DFT results

compound & space group & functional & result \\
\hline
BaCu$_{8}$P$_{4}$ & P$\bar{1}$ & PET-OMat-S (machine-learned potential) & cell volume 201.7 Å³; number of formula units Z 1; volume per atom 15.52 Å³ \\
In2BPAs2 & Imm2 & PBEsol & cell volume 260.5 Å³; number of formula units Z 2 \\
TaNbAsBi & Imm2 & PBE & cell volume (Z = 2) 163.2 Å³ \\
PbHg$_{2}$ZnTe$_{4}$ & P3m1 & PBEsol & cell volume 281.1 Å³; number of atoms in the cell 8; volume per atom 35.14 Å³ \\
V3GeS8 & Immm & r2SCAN+D3(BJ) & cell volume 437.7 Å³; number of atoms in the cell 24; volume per atom 18.24 Å³ \\
hcp Re & P63/mmc & optB86b-vdW & cell volume (2 atoms) 29.54 Å³ \\
BiSbSeTe$_{2}$ & P2/m & r2SCAN+D3(BJ) & cell volume 319.3 Å³; number of formula units Z 2 \\
CaCdCoF$_{6}$ & P$\bar{3}$1c & r2SCAN+U & cell volume (Z = 2) 248.8 Å³; volume per atom 13.82 Å³ \\